Calculated properties

We ran DFT-r2SCAN on Ba2ScHO3 (space group I4mm, no. 107) (T = 300 K) and found that its frequency below which heat is carried (50%) is 47 cm-1 and its frequency below which heat is carried (90%) is 301 cm-1.
We ran DFT (LDA) on TaNb6Pd (space group Pm-3, no. 200) and found that its density of states within about 0.2 eV of the Fermi level is 1.396 states/eV per atom.
When Na2Ag2NiCl6 (space group C2/m, no. 12) is calculated with r2SCAN+U+rVV10, the magnetic moment is 0.0 μB/atom.
When Sc3Fe2Si3 (space group Cmcm, no. 63) is calculated with DFT-r2SCAN, the field gradient Vzz (Fe) is 3.26 ×10²¹ V/m² and the field gradient's asymmetry (Fe) is 0.07.
When Mg2In9Sn (space group P4/mmm, no. 123) is calculated with DFT-r2SCAN, the formation energy is 0.0 eV/atom.
When Cu3Zn (space group P63/mmc, no. 194) is calculated with DFT-PBEsol, the resistivity from phonons at 300 K (in the basal plane) is 3.406 μΩ cm, the resistivity from phonons at 300 K (along c) is 2.484 μΩ cm, the electron-phonon coupling constant λ is 0.188 and the electrons' mean free path at 300 K is 26.97 nm.
When Mn6AlSi (space group P4/mmm, no. 123) is calculated with DFT-r2SCAN, the log moment slope with log volume is 1.04 and the hydrostatic bulk modulus is 126 GPa.
We ran DFT-r2SCAN on a neutral Be-on-Te antisite in BeZnSeTe (space group Pmm2) (32-atom cell, from the pure elements) and found that its formation energy is 4.4 eV.
When TaV8W3 (space group P3m1, no. 156) is calculated with DFT-r2SCAN, the plasma frequency is 3.24 eV, the rms Fermi velocity is 3.25 ×10⁵ m/s, the resistivity times mean free path is 16.1 ×10⁻¹⁶ Ω m², the lowest plasma frequency is 2.69 eV, the highest plasma frequency is 3.48 eV and the resistivity times mean free path along best axis is 14.7 ×10⁻¹⁶ Ω m².
We ran DFT-r2SCAN on ZnAl2Se4 (space group I-4) and found that its largest longitudinal e is 0.11 C/m², its largest longitudinal d is 1.4 pC/N, its largest shear d is 2.7 pC/N, its size of hydrostatic d is 0.0 pC/N, its largest longitudinal g is 19.0 mV m/N and its largest thickness coupling k2 is 0.2 %.
When Y2Pd3ZnSi4 (space group P-4m2, no. 115) is calculated with DFT-r2SCAN, the density of states within about 0.4 eV of the Fermi level is 0.311 states/eV per atom.
We ran DFT-r2SCAN on Cu3MoS4 (space group P-43m, no. 215) (T = 300 K) and found that its frequency below which heat is carried in 100 nm grains (50%) is 47 cm-1 and its frequency below which heat is carried in 100 nm grains (90%) is 89 cm-1.